Calculated properties

According to r2SCAN meta-GGA, orthorhombic Nb₁₄RuPt (space group Cmmm) has a N(EF) of 0.85 per eV per atom. According to r²SCAN+rVV10, orthorhombic HgCd₂Se₂S (space group Cmc2₁) (at 300 kelvin) has a percentage ratio of third-order to harmonic forces under classical thermal sampling of 25, a percent of heat-carrying phonon scattering due to four-phonon processes of 36 and a wave-like tunneling share of κL in percent of 11. According to r2SCAN meta-GGA, rhombohedral La₃MgZn₄ (space group R-3m) has a maximum ρλ over the transport axes of 22.1 ×10⁻¹⁶ Ω m². At the r2SCAN meta-GGA level, rhombohedral Hf₄MoC₃N₂ (space group R-3m) shows an abs. cross section per particle volume (small sphere in water, 400–700 nm) of 23 μm²/μm³ and an abs. cross section per particle volume (small sphere in water, 700–1350 nm) of 5.1 μm²/μm³. According to r2SCAN meta-GGA, triclinic Y₂CuGe₄O₁₂ (space group P-1) has a magnetic polarization J of 0.046 T. At the r2SCAN meta-GGA level, BaAg2InSn (space group I-4m2) shows a c-axis resistivity scaling figure of merit (ρ0λ) of 26.36 10⁻¹⁶ Ω m². At the r2SCAN meta-GGA level, cubic ScHfRhPt (space group F-43m) shows a dNN(Hf–Rh) of 2.83 Å, a dNN(Sc–Pt) of 2.83 Å and a dNN(Sc–Rh) of 2.83 Å. According to PBE0, Ti on Ga's site next to interstitial O in β-Ga2O3 (space group C2/m) has a transition level ε(2+/+) measured from the VBM of 1.09 eV and a transition level ε(+/-) measured from the VBM of 2.83 eV. At the r²SCAN+rVV10 with HSE06 band edges level, Fm-3m strontium oxide (100) contacted by Fm-3m zirconium nitride (100) (remark: this method failed a lab check: a barrier's change between two metals on one substrate) shows a φBn of 0.59 eV and a φBp of 4.18 eV. At the r2SCAN meta-GGA level, the (100) surface plane of orthorhombic BaNi₂Ge₂ (space group Pnma) (terminated by 2 Ge over BaNi₂) shows a surface energy σ of 1.04 J/m^2. According to r2SCAN meta-GGA, hexagonal Ta₃Se₄ (space group P6₃/m) has a bulk modulus B of 83 GPa. At the MVS level, orthorhombic Be₂AsN₃ (space group Cmc2₁) shows an electron effective mass m* of 0.53 m_e. At the r2SCAN meta-GGA level, tetragonal La₂ZnGa₃Al₄ (space group P-4m2) shows an ε″ (interband, 0.5 eV) of 36, an ε″ (interband, 0.75 eV) of 51, an ε″ (interband, 1 eV) of 49, an ε″ (interband, 1.25 eV) of 34, an ε″ (interband, 1.5 eV) of 32 and an ε″ (interband, 2 eV) of 28. According to r2SCAN meta-GGA, monoclinic EuY₃(PO₄)₄ (space group Cm) has a mean Eu Bader volume of 14.0 Å³, a mean Y Bader volume of 11.8 Å³, a mean P Bader volume of 2.7 Å³ and a mean O Bader volume of 14.4 Å³. At the r²SCAN+rVV10 level, Pnma lanthanum scandate (001) grown on Pm-3m ruthenium aluminide (110) (remark: it rests on a soft mode; an idealized interface; this method failed its lab check) shows a reciprocal of the relaxed-ion interface capacitance per unit area of -0.2 m²/F and a relaxed-ion interfacial contribution to the equivalent oxide thickness of -0.1 Å. According to r²SCAN+SOC, SrCoTeO6 (space group C2) has an orbital moment μL of Co for spins parallel to [1 0 −0.70] of 0.007 Bohr magnetons and a Co orbital magnetic moment (spin quantization axis along b) of 0.038 Bohr magnetons. At the r2SCAN meta-GGA level, tetragonal CoRu₃Cu₄ (space group P4mm) shows a calculated energy gap of 0.00 eV. At the r²SCAN and r²SCAN+rVV10 level, monoclinic Cs₂Au₂Se₃ (space group C2/c) shows a high-frequency dielectric constant ε∞ of 5.34, an ionic dielectric constant of 2.45, a refractive index (RI) of 2.31, an optical anisotropy Δn of 0.364, a below-gap reflectance of 0.157 and an αe of 32.6 Å³ per formula unit. According to r2SCAN meta-GGA, Hf3CuO (space group Cmcm) has a calculated energy gap of 0.00 eV. According to r2SCAN meta-GGA, SrGa2S4 (space group I422) has an electron effective mass m* of 0.45 m_e. According to DFT-LDA, orthorhombic Y₃Ir (space group Pnma) (remark: doubtful: it includes the strain energy of another functional's geometry) has a heat of formation of -0.52 eV per atom. At the HSE06+SOC level, p-type transport in triclinic CsC₄O₃N₂H₄I (space group P-1) shows a Seebeck coefficient α for a doping density of 1e+18/cm³ at 900 K of 755 μV/K, a Seebeck coefficient α for a doping density of 1e+19/cm³ at 900 K of 556 μV/K, a Seebeck coefficient α for a doping density of 1e+20/cm³ at 900 K of 358 μV/K and a Seebeck coefficient α for a doping density of 1e+21/cm³ at 900 K of 157 μV/K. According to r2SCAN meta-GGA, Sc2HfCu (space group P4/mmm) has a dNN(Sc–Cu) of 2.81 Å and a smallest hafnium–hafnium separation d_min of 3.17 Å. At the r2SCAN meta-GGA level, tetragonal LaScSn (space group I4/mmm) shows a G of 36.7 GPa, an E of 91.2 GPa, a Poisson's ratio σ of 0.24, a density of 5.64 g/cc, a bulk modulus under hydrostatic loading of 58.9 GPa and a universal anisotropic index of 0.37. According to r2SCAN meta-GGA, rhombohedral Sc₃C (space group R-3m) has a heat of formation of -0.38 eV per atom. At the r²SCAN shifted to the HSE06 gap level, cubic MgZrIrIn (space group F-43m) shows a direct absorption coefficient at 589 nm of 7.5 per μm and an ideal solar cell efficiency for a 0.5 μm thick absorber with direct absorption only of 12.6 %. According to r2SCAN meta-GGA, tetragonal Ba₂La₅As₄S₃ (space group I4/mmm) has a net spin moment of 0.00 Bohr magnetons per atom. According to r²SCAN with HSE06 band edges, a K substitutional on Ba in tetragonal BaSm₂PtO₅ (space group P4/mbm) (remark: further charges may be stable) has a ZPL of the conduction-band-to-defect transition (initial charge state 0) of 3.27 eV, a reorganization energy for electron capture by the q = 0 defect of 0.72 eV, a mean phonon energy Eph for capture of an electron by the 0 charge state of 72 meV, a lower limit on the Huang–Rhys factor for electron capture by a center of charge 0 of 10.1, a classical barrier height Eb for radiationless electron capture at defect charge 0 of 2.25 eV and a luminescence band maximum for radiative capture of an electron by the defect with charge 0 of 2.55 eV. At the r²SCAN+rVV10 level, F-43m gallium phosphide (110) grown on Ia-3 yttrium oxide (110) shows a W_sep of 1.54 J/m^2, a shortest nearest-neighbor distance across the interface of 1.91 Å and an interface dipole barrier of 2.78 eV. According to HSE06 hybrid DFT, rhombohedral HgIn₄Sb₄Se (space group R3m) (+0.8% axial strain in the [11-20] direction) has a calculated energy gap of 0.16 eV. According to r²SCAN+U, Na2TlMnF8 (space group C2/m) has a magnetic polarization J of 0.28 T. According to r²SCAN+rVV10 shifted to the HSE06 gap, triclinic C₁₇H₁₄N₂O (space group P-1) has a long-wavelength limit of the optical refractive index n∞ of 1.82, a high-frequency dielectric constant ε∞ of 3.32, an index of refraction at 589 nm of 1.89, a long-wavelength refractive-index anisotropy of 0.434, a Δn(589 nm) of 0.503 and a reciprocal dispersive power of 17.